DD-RSH-CAM predicts that an Ag interstitial in quartz (silica) [P3221] has an ε(2+/+) − E_v of 1.82 eV, an E_c − ε(2+/+) of 9.12 eV, an ε(+/−) − E_v of 8.51 eV and an E_c − ε(+/−) of 2.43 eV. hybrid DFT (HSE06) predicts that interstitial O in GaNbO4 [C2/m] has an ε(2+/+) − E_v of 0.98 eV, an E_c − ε(2+/+) of 4.14 eV, an ε(+/0) − E_v of 1.87 eV, a donor ionization energy (+/0) of 3.25 eV, an ε(0/2−) − E_v of 3.01 eV and an E_c − ε(0/2−) of 2.11 eV. hybrid DFT (HSE06) predicts that a native Sb interstitial in tetragonal ordered GaSb0.5P0.5 [I-42d] has an ε(+/0) − E_v of 0.64 eV and a donor ionization energy (+/0) of 0.96 eV. r2SCAN+rVV10 with HSE06 band edges predicts that Li on the Sr site in orthorhombic MgSb2Sr2 [Cmc21] (at (0, 0.03, 0), Wyckoff 4a) has an acceptor ionization energy (0/−) of 0.05 eV and an E_c − ε(0/−) of 1.32 eV. r2SCAN with HSE06 band edges predicts that a Si monovacancy in orthorhombic MgSiSr [Pnma] (remark: further charges may be stable) has an ε(2+/+) − E_v of 0.20 eV and an E_c − ε(2+/+) of 0.16 eV. hybrid DFT (HSE06) predicts that F on O's site next to Sr on Hf's site in monoclinic HfO2 [P21/c] (remark: at or just beyond a band edge in HSE06) has an ε(−/2−) − E_v of 5.76 eV and an E_c − ε(−/2−) of -0.07 eV. hybrid DFT (HSE06) predicts that a Ga monovacancy in β-gallium oxide (remark: v_Ga(+2) can rearrange into a lower defect; the host may rearrange around v_Ga(+2); v_Ga(+1) can rearrange into a lower defect; the host may rearrange around v_Ga(+1); v_Ga can rearrange into a lower defect) has an ε(2+/+) − E_v of 0.36 eV and an E_c − ε(2+/+) of 3.83 eV. DFT (r2SCAN) gives a Mn–Mg defect pair (Mn(Ga)–Mg(Ga)) in wurtzite gallium nitride [P63mc] an ε(+/0) − E_v of 0.80 eV, an acceptor ionization energy (0/−) of 1.24 eV and an ε(−/2−) − E_v of 2.06 eV. r2SCAN+rVV10 with HSE06 band edges predicts that a H interstitial in rhombohedral Sb3ScTe6 [R-3m] has an ε(+/−) − E_v of 0.65 eV and an E_c − ε(+/−) of 0.33 eV. hybrid DFT (HSE06) predicts that a N monovacancy in triclinic C12H12CdCl2N2O2 [P-1] has an ε(+/0) − E_v of 1.91 eV and a donor ionization energy (+/0) of 1.73 eV. hybrid DFT (HSE06) predicts that Mg on the Al site in Al2Ca3O12Si3 garnet (remark: further charges may be stable) has an ε(+/0) − E_v of 0.58 eV, a donor ionization energy (+/0) of 6.49 eV, an acceptor ionization energy (0/−) of 0.70 eV and an E_c − ε(0/−) of 6.36 eV. r2SCAN+rVV10 with HSE06 band edges gives Mg on the Ga site in monoclinic GaPSiSr2 [P21/m] an acceptor ionization energy (0/−) of 0.01 eV and an E_c − ε(0/−) of 0.43 eV.